DFT results

C₁₂H₁₀Br₂CdN₂O₄ (No. 2) was studied in HSE06+D3, where its unit-cell volume (31 atoms) equals 364.9 Å³.

Within PET-OMat-S (machine-learned potential), L10 NiCu is found to have a unit-cell volume (Z = 1) of 22.37 Å³ and a volume per atom of 11.19 Å³.

Within DFT-PBEsol, Rb₂CrBr₄ (No. 139) is found to have a unit-cell volume of 454.1 Å³ and a number of atoms in the cell of 14.

Within DFT-PBEsol, CaPtP (No. 26) is found to have a unit-cell volume of 232.1 Å³ and a number of atoms in the cell of 12.

Cd₃O₂Se (No. 63) was studied in r2SCAN+rVV10, where its unit-cell volume (24 atoms) equals 416.2 Å³ and its volume per atom equals 17.34 Å³.

Within PET-OMAD-S (machine-learned potential), SiTe2 (Pa-3) is found to have a unit-cell volume (12 atoms) of 306.5 Å³.

zinc blende cadmium monosulfide (No. 216) was studied in PET-MAD-S 1.6 (machine-learned potential), where its unit-cell volume (Z = 4) equals 203.0 Å³.

Within MACE-MPA-0 (machine-learned potential), double perovskite caesium silver indium bromide (No. 225) is found to have a unit-cell volume of 1422 Å³ and a number of formula units Z of 4.

Within DFT-r2SCAN, BeSO4 (I-4) is found to have a unit-cell volume (12 atoms) of 139.6 Å³.

Mo₃NbAl₂N₂ (No. 156) was studied in DFT-r2SCAN, where its unit-cell volume equals 104.4 Å³ and its number of formula units Z equals 1.

AlB₂ (aluminium diboride) (No. 191) was studied in DFT-PBEsol, where its unit-cell volume (3 atoms) equals 25.49 Å³.

ScIn₂Ga₂N₅ (No. 71) was studied in DFT-r2SCAN, where its unit-cell volume equals 223.7 Å³ and its number of formula units Z equals 2.

Within DFT-r2SCAN, In₃GaN₂As₂ (No. 35) is found to have a unit-cell volume of 319.7 Å³, a number of formula units Z of 2 and a volume per atom of 19.98 Å³.

Within r2SCAN+rVV10, BaYb₄Te₅ (No. 166) is found to have a unit-cell volume (hexagonal axes, 30 atoms) of 974.4 Å³.

TaAsO₅ (No. 85) was studied in DFT-PBEsol, where its unit-cell volume equals 174.2 Å³ and its number of formula units Z equals 2.

ThOs3C (Pm-3m) was studied in DFT-r2SCAN, where its unit-cell volume equals 76.35 Å³ and its number of atoms in the cell equals 5.

Ga₄PBi₂Sb (No. 121) was studied in PET-OMAD-S (machine-learned potential), where its unit-cell volume equals 439.8 Å³ and its number of formula units Z equals 2.

MgNiCu (No. 74) was studied in PET-OMat-S (machine-learned potential), where its unit-cell volume equals 164.6 Å³ and its number of atoms in the cell equals 12.

InI (Cmcm) was studied in DFT-r2SCAN, where its unit-cell volume (8 atoms) equals 302.2 Å³.

Within DFT-r2SCAN, NaSrCuS₂ (No. 13) is found to have a unit-cell volume (10 atoms) of 234.9 Å³ and a volume per atom of 23.49 Å³.

Within DFT-PBEsol, RbRhO₂ (No. 166) is found to have a unit-cell volume (hexagonal axes, Z = 3) of 158.9 Å³ and a volume per atom of 13.24 Å³.

Within PBE+D3(BJ), InGa₃Te₄ (No. 156) is found to have a unit-cell volume of 248.2 Å³ and a number of formula units Z of 1.

MoWSeS3 (Cm) was studied in PET-OMAD-S+D3(BJ) (machine-learned potential), where its unit-cell volume (24 atoms) equals 408.3 Å³ and its volume per atom equals 17.01 Å³.

La₆CSe₃S₂ (No. 12) was studied in r2SCAN+rVV10, where its unit-cell volume (Z = 2) equals 624.7 Å³.

Within DFT-PBEsol, TaSi₇C₂Ge₆ (No. 44) is found to have a unit-cell volume (Z = 2) of 589.3 Å³.

Within r2SCAN+D3(BJ), 1T-NbSe2 (P-3m1) is found to have a unit-cell volume of 65.68 Å³ and a number of formula units Z of 1.

Within MEAM (force field), B2 CuPd (Pm-3m) is found to have a unit-cell volume of 25.41 Å³ and a number of formula units Z of 1.

Within DFT-HSE06, V2NbFe (Fm-3m) is found to have a unit-cell volume of 210.4 Å³ and a number of atoms in the cell of 16.

Cs₃Rb₅Te₄ (No. 6) was studied in DFT-r2SCAN, where its unit-cell volume equals 594.6 Å³ and its number of formula units Z equals 1.

CuAl (No. 156) was studied in PET-OMat-S (machine-learned potential), where its unit-cell volume equals 109.6 Å³ and its number of atoms in the cell equals 8.

Within DFT-r2SCAN, CaRh₂O₆ (No. 162) is found to have a unit-cell volume (Z = 1) of 113.8 Å³ and a volume per atom of 12.64 Å³.

Within DFT-HSE06, SnGe₃ (No. 44) is found to have a unit-cell volume of 413.0 Å³, a number of formula units Z of 4 and a volume per atom of 25.81 Å³.